Calculated properties

a (3 1 -2)-oriented Sc4Se3S2 surface in C2/m, No. 12 (Sc4Se3S2 termination above Sc4Se3S2) was studied in r2SCAN meta-GGA, where its surface energy σ equals 0.51 J/m^2.

The (110) surface of ErCu2In in Fm-3m was studied in r2SCAN meta-GGA, where its surface energy σ equals 1.39 J/m^2.

a (01-12)-oriented NaGaGeAs2 surface in R3m, No. 160 was studied in r2SCAN+rVV10, where its surface energy σ equals 0.63 J/m^2.

Within r2SCAN meta-GGA, a (0 1 0)-oriented FeGeSi30 surface in P1, No. 1 (no spin) is found to have a surface energy σ of 1.40 J/m^2.

The (20-21) surface of Pt2Sn3 in P63/mmc was studied in r2SCAN+rVV10, where its surface energy σ equals 1.11 J/m^2.

a (0 0 1)-oriented InGaN2 surface in I-42d, No. 122 (half a plane of N termination above InGa) was studied in r2SCAN meta-GGA, where its surface energy σ equals 2.67 J/m^2.

Within r2SCAN meta-GGA, the (110) surface of Mg2TiIr3 in Cmmm is found to have a surface energy σ of 2.38 J/m^2.

Within r2SCAN meta-GGA, a (1 0 0)-oriented rock-salt zinc oxide surface is found to have a surface energy σ of 0.85 J/m^2.

Within r2SCAN meta-GGA, a (0 0 1)-oriented WMo3 surface in C2/m, No. 12 (Mo termination above Mo, Mo, W, Mo, W, Mo, Mo, Mo, Mo and W) is found to have a surface energy σ of 3.43 J/m^2.

Within r2SCAN meta-GGA, the (301) surface of LiSiB in Pnma is found to have a surface energy σ of 0.94 J/m^2.

a (1 0 3)-oriented CeIr2Si surface in I4_1/amd, No. 141 (Ce termination above Ir, Ce and Si) was studied in r2SCAN meta-GGA, where its surface energy σ equals 1.88 J/m^2.

Within r2SCAN meta-GGA, the (1 0 0) facet of Cd2GeO4 (cadmium orthogermanate) in Pnma, No. 62 is found to have a surface energy σ of 0.62 J/m^2.

a (1 0 0)-oriented Ca2In2Bi3 surface in C2/m, No. 12 (8.1 Å film) was studied in r2SCAN+D3(BJ)+SOC (remark: doubtful: it includes the strain energy of another functional's geometry), where its surface energy σ equals 0.58 J/m^2.

Within r2SCAN meta-GGA, the (11-20) surface of RaSnF6 in R-3 (7.6 Å film) (remark: doubtful: it includes the strain energy of another functional's geometry) is found to have a surface energy σ of 0.28 J/m^2.

a (1 2 3)-oriented Sc6Pd5 surface in Immm, No. 71 was studied in r2SCAN meta-GGA, where its surface energy σ equals 1.28 J/m^2.

The (201) surface of MgCd4O5 in C2/m was studied in r2SCAN meta-GGA, where its surface energy σ equals 0.96 J/m^2.

Within r2SCAN+rVV10, a (1 0 1)-oriented Sr3CaTi4O12 surface in C2, No. 5 is found to have a surface energy σ of 1.48 J/m^2.

Experiment gives SiO2 (phase not stated) a mean surface energy of 0.287 J/m² (surface free energy in vacuo). The (1 1 0) facet of SiO2 (silica) in I-43m, No. 217 (half a plane of O termination above 2 Si) was studied in r2SCAN meta-GGA, where its surface energy σ equals 1.52 J/m^2.

Within r2SCAN meta-GGA, a (0 0 1)-oriented ErFeC surface in P4_2/mmc, No. 131 is found to have a surface energy σ of 2.13 J/m^2.

a (0 0 1)-oriented LiCu2VS4 surface in P-42m, No. 111 was studied in r2SCAN meta-GGA, where its surface energy σ equals 0.24 J/m^2.

Within r2SCAN+SOC, a (0 1 0)-oriented Cs2Al2P2S surface in C2/m, No. 12 (4.0 Å film) is found to have a surface energy σ of 0.42 J/m^2.

Within r2SCAN+rVV10, a (1 0 0)-oriented Al4SiC4 surface in Pnma, No. 62 (remark: may be polar) is found to have a surface energy σ of 2.26 J/m^2.

Within r2SCAN meta-GGA, a (1 1 1)-oriented pyrochlore Lu2Zr2O7 surface in Fd-3m, No. 227 (remark: perhaps lowered by a distortion) is found to have a surface energy σ of 1.32 J/m^2.

Within r2SCAN meta-GGA, the (102) surface of CrUO4 in Pbcn is found to have a surface energy σ of 1.49 J/m^2.